First-principles data

With r2SCAN + spin-orbit coupling, we obtain for Ag₂VO₆As in P-1 (remark: The undoped crystal's own electrons and holes change the coefficient by 10 μV/K or more up to 10¹⁸ per cm³ at 900 K, and the second set's often at heavier doping and lower temperature too. Those values hang on the gap, and on giving electrons and holes the same relaxation time. r2SCAN usually makes a gap too narrow. HSE06 gives these bands a gap of 2.88 eV; The holes are so heavy that they may hop rather than move in bands, which the calculation assumes) an equilibrium electron-hole pair density of the undoped crystal at 900 K of 4.6e+16 cm^-3. With HSE06 + spin-orbit coupling, we obtain for CaSr₂BaSb₂O in I4mm an equilibrium electron-hole pair density of the undoped crystal at 600 K of 1.1e+14 cm^-3 and an equilibrium electron-hole pair density of the undoped crystal at 900 K of 1.4e+16 cm^-3. Calculations on SnSr₂SbP in P2₁/m with r2SCAN + spin-orbit coupling (remark: The undoped crystal's own electrons and holes change the coefficient by 10 μV/K or more up to 10¹⁸ per cm³ at 600 K and up to 10¹⁹ at 900 K, and the second set's often at heavier doping and lower temperature too. Those values, of which some even have their sign reversed, hang on the gap, and on giving electrons and holes the same relaxation time. r2SCAN usually makes a gap too narrow. HSE06 gives these bands a gap of 0.83 eV) yield an equilibrium electron-hole pair density of the undoped crystal at 600 K of 1.2e+17 cm^-3 and an equilibrium electron-hole pair density of the undoped crystal at 900 K of 1.7e+18 cm^-3. Calculations on BiAuCa in F-43m with HSE06 + spin-orbit coupling yield an equilibrium electron-hole pair density of the undoped crystal at room temperature of 1.9e+20 cm^-3, an equilibrium electron-hole pair density of the undoped crystal at 600 K of 2e+20 cm^-3 and an equilibrium electron-hole pair density of the undoped crystal at 900 K of 2.2e+20 cm^-3. With r2SCAN + spin-orbit coupling, we obtain for BaNi2S4 in P21/m (remark: The undoped crystal's own electrons and holes change the coefficient by 10 μV/K or more up to 10¹⁸ per cm³ at 600 K and up to 10²⁰ at 900 K, and the second set's often at heavier doping and lower temperature too. Those values, of which some even have their sign reversed, hang on the gap, and on giving electrons and holes the same relaxation time. r2SCAN usually makes a gap too narrow. HSE06 gives these bands a gap of 1.95 eV) an equilibrium electron-hole pair density of the undoped crystal at 600 K of 2.4e+17 cm^-3 and an equilibrium electron-hole pair density of the undoped crystal at 900 K of 5.7e+18 cm^-3. Calculations on BiAgOS in P4/nmm with HSE06 + spin-orbit coupling yield an equilibrium electron-hole pair density of the undoped crystal at 600 K of 1e+15 cm^-3 and an equilibrium electron-hole pair density of the undoped crystal at 900 K of 8.1e+16 cm^-3. Calculations on Zn₂V₃N in P4₁32 with r2SCAN + spin-orbit coupling (remark: The undoped crystal's own electrons and holes change the coefficient by 10 μV/K or more up to 10²¹ per cm³ at 300 K, up to 10²¹ at 600 K and up to 10²¹ at 900 K, and the second set's often at heavier doping and lower temperature too. Those values, of which some even have their sign reversed, hang on the overlap, and on giving electrons and holes the same relaxation time. r2SCAN can close a real gap. HSE06 gives these bands no gap) yield an equilibrium electron-hole pair density of the undoped crystal at room temperature of 6.5e+20 cm^-3, an equilibrium electron-hole pair density of the undoped crystal at 600 K of 9.9e+20 cm^-3 and an equilibrium electron-hole pair density of the undoped crystal at 900 K of 1.4e+21 cm^-3. Calculations on TlGaSe2 in I4/mcm with r2SCAN + spin-orbit coupling (remark: The undoped crystal's own electrons and holes change the coefficient by 10 μV/K or more up to 10¹⁸ per cm³ at 600 K and up to 10¹⁹ at 900 K, and the second set's often at heavier doping and lower temperature too. Those values hang on the gap, and on giving electrons and holes the same relaxation time. r2SCAN usually makes a gap too narrow. HSE06 gives these bands a gap of 0.73 eV) yield an equilibrium electron-hole pair density of the undoped crystal at room temperature of 2.9e+14 cm^-3, an equilibrium electron-hole pair density of the undoped crystal at 600 K of 1.8e+17 cm^-3 and an equilibrium electron-hole pair density of the undoped crystal at 900 K of 2e+18 cm^-3. With r2SCAN + spin-orbit coupling, we obtain for MgCaBaAsP in Cmc2₁ (remark: The undoped crystal's own electrons and holes change the coefficient by 10 μV/K or more up to 10¹⁸ per cm³ at 900 K, and the second set's often at heavier doping and lower temperature too. Those values hang on the gap, and on giving electrons and holes the same relaxation time. r2SCAN usually makes a gap too narrow. HSE06 gives these bands a gap of 1.29 eV) an equilibrium electron-hole pair density of the undoped crystal at 600 K of 1.6e+15 cm^-3 and an equilibrium electron-hole pair density of the undoped crystal at 900 K of 9.5e+16 cm^-3. With r2SCAN + spin-orbit coupling, we obtain for half-Heusler BiPdLa (remark: The undoped crystal's own electrons and holes change the coefficient by 10 μV/K or more up to 10¹⁸ per cm³ at 300 K, up to 10¹⁹ at 600 K and up to 10²⁰ at 900 K, and the second set's often at heavier doping and lower temperature too. Those values, of which some even have their sign reversed, hang on the gap, and on giving electrons and holes the same relaxation time. HSE06 gives these bands a gap of 0.24 eV) an equilibrium electron-hole pair density of the undoped crystal at room temperature of 9.2e+17 cm^-3, an equilibrium electron-hole pair density of the undoped crystal at 600 K of 1.2e+19 cm^-3 and an equilibrium electron-hole pair density of the undoped crystal at 900 K of 3.8e+19 cm^-3. Calculations on SnCuPr in P6₃/mmc with DFT-HSE06 yield an equilibrium electron-hole pair density of the undoped crystal at room temperature of 7.5e+20 cm^-3, an equilibrium electron-hole pair density of the undoped crystal at 600 K of 8e+20 cm^-3 and an equilibrium electron-hole pair density of the undoped crystal at 900 K of 8.8e+20 cm^-3. Calculations on gamma-orthorhombic boron with r2SCAN + spin-orbit coupling yield an equilibrium electron-hole pair density of the undoped crystal at 900 K of 1.1e+16 cm^-3. With r2SCAN + spin-orbit coupling, we obtain for Ni₃Ta₂S₈ in Pbam (remark: The undoped crystal's own electrons and holes change the coefficient by 10 μV/K or more up to 10¹⁹ per cm³ at 600 K and up to 10²⁰ at 900 K, and the second set's often at heavier doping and lower temperature too. Those values, of which some even have their sign reversed, hang on the gap, and on giving electrons and holes the same relaxation time. r2SCAN usually makes a gap too narrow) an equilibrium electron-hole pair density of the undoped crystal at 600 K of 4.7e+17 cm^-3 and an equilibrium electron-hole pair density of the undoped crystal at 900 K of 8.5e+18 cm^-3. Calculations on AlPt₂Hf₂Sb in I-42d with HSE06 + spin-orbit coupling yield an equilibrium electron-hole pair density of the undoped crystal at 600 K of 7.2e+14 cm^-3 and an equilibrium electron-hole pair density of the undoped crystal at 900 K of 8.8e+16 cm^-3. With r2SCAN + spin-orbit coupling, we obtain for Mg2Si2As3P in C2 an equilibrium electron-hole pair density of the undoped crystal at 900 K of 4.4e+15 cm^-3. With r2SCAN + spin-orbit coupling, we obtain for OsZrSi in Pnma (remark: The undoped crystal's own electrons and holes change the coefficient by 10 μV/K or more up to 10²⁰ per cm³ at 300 K, up to 10²¹ at 600 K and up to 10²¹ at 900 K, and the second set's often at heavier doping and lower temperature too. Those values, of which some even have their sign reversed, hang on the overlap, and on giving electrons and holes the same relaxation time. HSE06 gives these bands a gap of 0.02 eV) an equilibrium electron-hole pair density of the undoped crystal at room temperature of 1.6e+20 cm^-3, an equilibrium electron-hole pair density of the undoped crystal at 600 K of 3.6e+20 cm^-3 and an equilibrium electron-hole pair density of the undoped crystal at 900 K of 7e+20 cm^-3.